Calculated properties

HSE06 hybrid DFT run on orthorhombic CoRuO4 [Pnc2, #30] finished: highest Co on-site moment magnitude within atom-centered spheres = 2.07 Bohr magnetons, highest Ru on-site moment magnitude within atom-centered spheres = 1.36 Bohr magnetons
HSE06 hybrid DFT run on tetragonal CeAuGeH [P4/nmm, #129] finished: highest Ce on-site moment magnitude within atom-centered spheres = 0.94 Bohr magnetons
HSE06 hybrid DFT run on trigonal CoRuAsO6 [P-31c, #163] finished: highest Co on-site moment magnitude within atom-centered spheres = 2.66 Bohr magnetons, highest Ru on-site moment magnitude within atom-centered spheres = 1.57 Bohr magnetons, highest O on-site moment magnitude within atom-centered spheres = 0.10 Bohr magnetons
HSE06 hybrid DFT run on monoclinic Sr2ZrVO6 [P2_1/c, #14] finished: highest V on-site moment magnitude within atom-centered spheres = 0.79 Bohr magnetons
HSE06 hybrid DFT run on trigonal ordered MnI1.5Br0.5 [P3m1, #156] finished: highest Mn on-site moment magnitude within atom-centered spheres = 4.62 Bohr magnetons
HSE06 hybrid DFT run on tetragonal Na2SrCoO4 [I-4, #82] finished: highest Co on-site moment magnitude within atom-centered spheres = 2.19 Bohr magnetons, highest O on-site moment magnitude within atom-centered spheres = 0.14 Bohr magnetons
HSE06 hybrid DFT run on RbLuCuS3 [Cmcm] finished: highest Cu on-site moment magnitude within atom-centered spheres = 0.47 Bohr magnetons, highest S on-site moment magnitude within atom-centered spheres = 0.13 Bohr magnetons
HSE06 hybrid DFT run on monoclinic SrNi2V2O8·2H2O [C2/m, #12] finished: highest Ni on-site moment magnitude within atom-centered spheres = 1.72 Bohr magnetons
HSE06 hybrid DFT run on monoclinic Sr3Sn2VO9 [C2/m, #12] finished: highest V on-site moment magnitude within atom-centered spheres = 0.78 Bohr magnetons
HSE06 hybrid DFT run on tetragonal CaScCr2O8 [I-4m2, #119] finished: highest Cr on-site moment magnitude within atom-centered spheres = 0.78 Bohr magnetons
HSE06 hybrid DFT run on hexagonal tantalum ditelluride [P6_3/mmc, #194] finished: highest Ta on-site moment magnitude within atom-centered spheres = 0.47 Bohr magnetons
HSE06 hybrid DFT run on monoclinic C7H9CuMo3N5O10 [P2_1/m, #11] finished: highest Cu on-site moment magnitude within atom-centered spheres = 0.76 Bohr magnetons